DFT results

r²SCAN predicts that Zr4RhCu3 (R-3m) has a formation energy relative to the convex hull of 54 meV atom⁻¹, a cohesion energy of 5.28 eV/atom, a D(E_F) of 0.84 per eV per atom, an unrenormalized Sommerfeld coefficient γ_0 of 15.76 mJ/(mol K²) and a theoretical density of 7.86 g/cm³.
r²SCAN predicts that NbNi9Sn2 (#123) has a formation energy relative to the convex hull of 1 meV atom⁻¹, a cohesion energy of 4.75 eV/atom, a D(E_F) of 0.35 per eV per atom, an unrenormalized Sommerfeld coefficient γ_0 of 9.7 mJ/(mol K²), a theoretical density of 9.60 g/cm³ and a formation enthalpy with spin-orbit coupling of -0.184 eV/atom.
r²SCAN gives Ca6Zn5Si (#65) a formation energy relative to the convex hull of 67 meV atom⁻¹, a cohesion energy of 2.32 eV/atom, a D(E_F) of 0.47 per eV per atom, an unrenormalized Sommerfeld coefficient γ_0 of 13.3 mJ/(mol K²) and a theoretical density of 3.42 g/cm³.
r²SCAN gives CaZrMn4Si4 (P4/mmm) a formation energy relative to the convex hull of 44 meV atom⁻¹, a cohesion energy of 4.45 eV/atom, a D(E_F) of 0.36 per eV per atom, an unrenormalized Sommerfeld coefficient γ_0 of 8.5 mJ/(mol K²) and a theoretical density of 5.03 g/cm³.
r²SCAN predicts that BaAu3P (#63) has a formation energy relative to the convex hull of 85 meV atom⁻¹, a cohesion energy of 3.69 eV/atom, a D(E_F) of 0.41 per eV per atom, an unrenormalized Sommerfeld coefficient γ_0 of 4.85 mJ/(mol K²), a theoretical density of 11.19 g/cm³ and a formation enthalpy with spin-orbit coupling of -0.554 eV/atom.
r²SCAN gives Nb10Ge6C (P-31m) a formation energy relative to the convex hull of 0.0 meV atom⁻¹, a cohesion energy of 6.21 eV/atom, a D(E_F) of 0.54 per eV per atom, an unrenormalized Sommerfeld coefficient γ_0 of 21.8 mJ/(mol K²) and a theoretical density of 8.44 g/cm³.
r²SCAN predicts that KHg (#2) has a formation energy relative to the convex hull of 0.0 meV atom⁻¹, a cohesion energy of 0.92 eV/atom, a D(E_F) of 0.36 per eV per atom, an unrenormalized Sommerfeld coefficient γ_0 of 1.72 mJ/(mol K²), a theoretical density of 5.32 g/cm³ and a formation enthalpy with spin-orbit coupling of -0.286 eV/atom. Measurements on it find a density of 5.47 g/cm³ (KHg type, triclinic) and a formation enthalpy of -56.1 kJ/mol.
r²SCAN predicts that Ta5Co4P4 (#87) has a formation energy relative to the convex hull of 18 meV atom⁻¹, a cohesion energy of 6.30 eV/atom, a D(E_F) of 0.53 per eV per atom, an unrenormalized Sommerfeld coefficient γ_0 of 16.4 mJ/(mol K²), a theoretical density of 12.37 g/cm³ and a formation enthalpy with spin-orbit coupling of -0.748 eV/atom.
r²SCAN predicts that ZrFeP (#129) has a formation energy relative to the convex hull of 8 meV atom⁻¹, a cohesion energy of 5.61 eV/atom, a D(E_F) of 0.27 per eV per atom, an unrenormalized Sommerfeld coefficient γ_0 of 1.92 mJ/(mol K²) and a theoretical density of 6.67 g/cm³.
r²SCAN predicts that FeNiSi (#194) has a formation energy relative to the convex hull of 41 meV atom⁻¹, a cohesion energy of 5.01 eV/atom, a D(E_F) of 0.49 per eV per atom, an unrenormalized Sommerfeld coefficient γ_0 of 3.48 mJ/(mol K²) and a theoretical density of 7.07 g/cm³.
r²SCAN gives Y2CoCuC (#123) a formation energy relative to the convex hull of 1 meV atom⁻¹, a cohesion energy of 5.21 eV/atom, a D(E_F) of 0.42 per eV per atom, an unrenormalized Sommerfeld coefficient γ_0 of 5.00 mJ/(mol K²) and a theoretical density of 5.91 g/cm³.
r²SCAN predicts that Hf4Ni3Ir (#25) has a formation energy relative to the convex hull of 12 meV atom⁻¹, a cohesion energy of 6.44 eV/atom, a D(E_F) of 0.62 per eV per atom, an unrenormalized Sommerfeld coefficient γ_0 of 11.76 mJ/(mol K²), a theoretical density of 13.56 g/cm³ and a formation enthalpy with spin-orbit coupling of -0.636 eV/atom.
r²SCAN gives CaCo2PtSi2 (Imma) a formation energy relative to the convex hull of 23 meV atom⁻¹, a cohesion energy of 5.10 eV/atom, a D(E_F) of 0.17 per eV per atom, an unrenormalized Sommerfeld coefficient γ_0 of 2.40 mJ/(mol K²), a theoretical density of 7.85 g/cm³ and a formation enthalpy with spin-orbit coupling of -0.671 eV/atom.
r²SCAN+rVV10 predicts that Y2Sc2BiSb (#107) has a formation energy relative to the convex hull of 22 meV atom⁻¹, a cohesion energy of 4.64 eV/atom, a D(E_F) of 0.79 per eV per atom, an unrenormalized Sommerfeld coefficient γ_0 of 11.16 mJ/(mol K²), a theoretical density of 6.31 g/cm³ and a formation enthalpy with spin-orbit coupling of -0.881 eV/atom.
r²SCAN predicts that CrAlSi (Fdd2) has a formation energy relative to the convex hull of 63 meV atom⁻¹, a cohesion energy of 4.09 eV/atom, a D(E_F) of 0.21 per eV per atom, an unrenormalized Sommerfeld coefficient γ_0 of 1.47 mJ/(mol K²) and a theoretical density of 4.66 g/cm³.
r²SCAN predicts that YCoAl4 (Pmma) has a formation energy relative to the convex hull of 5 meV atom⁻¹, a cohesion energy of 4.38 eV/atom, a D(E_F) of 0.29 per eV per atom, an unrenormalized Sommerfeld coefficient γ_0 of 4.14 mJ/(mol K²) and a theoretical density of 4.20 g/cm³.
r²SCAN predicts that Sr2CoIr2 (#71) has a formation energy relative to the convex hull of 77 meV atom⁻¹, a cohesion energy of 4.72 eV/atom, a D(E_F) of 0.41 per eV per atom, an unrenormalized Sommerfeld coefficient γ_0 of 4.85 mJ/(mol K²), a theoretical density of 9.27 g/cm³ and a formation enthalpy with spin-orbit coupling of -0.209 eV/atom.
r²SCAN+rVV10 gives CaLa2InO (#123) a formation energy relative to the convex hull of 33 meV atom⁻¹, a cohesion energy of 4.84 eV/atom, a D(E_F) of 0.47 per eV per atom, an unrenormalized Sommerfeld coefficient γ_0 of 5.55 mJ/(mol K²) and a theoretical density of 5.97 g/cm³.
r²SCAN gives La6Mg2N (#225) a formation energy relative to the convex hull of 46 meV atom⁻¹, a cohesion energy of 3.92 eV/atom, a D(E_F) of 0.87 per eV per atom, an unrenormalized Sommerfeld coefficient γ_0 of 18.54 mJ/(mol K²) and a theoretical density of 5.23 g/cm³.
r²SCAN predicts that Ba20Ta8O39 (#5) has a formation energy relative to the convex hull of 10 meV atom⁻¹, a cohesion energy of 6.35 eV/atom, a D(E_F) of 0.06 per eV per atom, an unrenormalized Sommerfeld coefficient γ_0 of 10.0 mJ/(mol K²), a theoretical density of 7.05 g/cm³ and a formation enthalpy with spin-orbit coupling of -3.135 eV/atom.
r²SCAN+rVV10 predicts that SnBi2Se (P21/m) has a formation energy relative to the convex hull of 85 meV atom⁻¹, a cohesion energy of 2.97 eV/atom, a D(E_F) of 0.20 per eV per atom, an unrenormalized Sommerfeld coefficient γ_0 of 1.84 mJ/(mol K²), a theoretical density of 8.23 g/cm³ and a formation enthalpy with spin-orbit coupling of -0.142 eV/atom.
r²SCAN predicts that Mn2Zn11 (I-43m) has a formation energy relative to the convex hull of 5 meV atom⁻¹, a cohesion energy of 1.80 eV/atom, a D(E_F) of 0.22 per eV per atom, an unrenormalized Sommerfeld coefficient γ_0 of 6.9 mJ/(mol K²) and a theoretical density of 7.44 g/cm³.
r²SCAN predicts that RuRhAlGe (#216) has a formation energy relative to the convex hull of 99 meV atom⁻¹, a cohesion energy of 5.43 eV/atom, a D(E_F) of 0.27 per eV per atom, an unrenormalized Sommerfeld coefficient γ_0 of 2.52 mJ/(mol K²) and a theoretical density of 9.40 g/cm³.
r²SCAN+rVV10 gives Ag5GeTe6 (#12) a formation energy relative to the convex hull of 32 meV atom⁻¹, a cohesion energy of 2.94 eV/atom, a D(E_F) of 0.49 per eV per atom, an unrenormalized Sommerfeld coefficient γ_0 of 14.0 mJ/(mol K²), a theoretical density of 7.79 g/cm³ and a formation enthalpy with spin-orbit coupling of -0.033 eV/atom.